YbCaK₂P₂ (P-4m2)
functional: r²SCAN + SOC
valence spin splitting: 15 meV
conduction spin splitting: 0.00 meV
conduction spin splitting coefficient α: 0.08 eV Å

CsRb(SH)2 (Pm)
functional: r²SCAN + SOC
valence spin splitting: 0.00 meV
valence spin splitting coefficient α: 0.09 eV Å
conduction spin splitting: 0.00 meV

Al5C3N (P63mc)
functional: r²SCAN + SOC
valence spin splitting: 0.00 meV
conduction spin splitting: 0.00 meV

C₅H₆AgNO₃ (P2₁)
functional: r²SCAN + SOC
valence spin splitting: 0.00 meV
conduction spin splitting: 0.00 meV

Au₂Na₄AsP (Amm2)
functional: r²SCAN + SOC
valence spin splitting: 0.00 meV
conduction spin splitting: 0.00 meV
conduction spin splitting coefficient α: 0.32 eV Å

GaMg₂SbN₄ (Pmn2₁)
functional: r²SCAN + SOC
valence spin splitting: 1 meV
conduction spin splitting: 0.00 meV

AlBiO₃ (R3m)
functional: r²SCAN + SOC
valence spin splitting: 0.00 meV
conduction spin splitting: 32 meV
conduction spin splitting coefficient α: 0.60 eV Å

Sr₂KSbBr₈ (P2/m)
functional: r²SCAN + SOC
valence spin splitting: 0.00 meV
valence spin splitting coefficient α: 0.00 eV Å
conduction spin splitting: 0.00 meV
conduction spin splitting coefficient α: 0.00 eV Å

ThGaInBr₆ (P-31c)
functional: r²SCAN + SOC
valence spin splitting: 0.00 meV
valence spin splitting coefficient α: 0.00 eV Å
conduction spin splitting: 0.00 meV
conduction spin splitting coefficient α: 0.00 eV Å

InSiP₃ (Pnma)
functional: r²SCAN + SOC
valence spin splitting: 0.00 meV
valence spin splitting coefficient α: 0.00 eV Å
conduction spin splitting: 0.00 meV
conduction spin splitting coefficient α: 0.00 eV Å

U₂CsO₄F₅ (Cmcm)
functional: r²SCAN + SOC
valence spin splitting: 0.00 meV
valence spin splitting coefficient α: 0.00 eV Å
conduction spin splitting: 0.00 meV
conduction spin splitting coefficient α: 0.00 eV Å

Au₂Na₂P₂S₆ (C2)
functional: r²SCAN + SOC
valence spin splitting: 15 meV
conduction spin splitting: 58 meV

CeK₃Br₇ (Cm)
functional: r²SCAN + SOC
valence spin splitting: 19 meV
valence spin splitting coefficient α: 0.13 eV Å
conduction spin splitting: 16 meV

AuSbF₆ (Fm-3m)
functional: r²SCAN + SOC
valence spin splitting: 0.00 meV
valence spin splitting coefficient α: 0.00 eV Å
conduction spin splitting: 0.00 meV
conduction spin splitting coefficient α: 0.00 eV Å

LiSr₂CN₂Br₃ (Fd-3m)
functional: r²SCAN + SOC
valence spin splitting: 0.00 meV
valence spin splitting coefficient α: 0.00 eV Å
conduction spin splitting: 0.00 meV
conduction spin splitting coefficient α: 0.00 eV Å

Cs₆H₃ClF₂ (C2/m)
functional: r²SCAN + SOC
valence spin splitting: 0.00 meV
valence spin splitting coefficient α: 0.00 eV Å
conduction spin splitting: 0.00 meV
conduction spin splitting coefficient α: 0.00 eV Å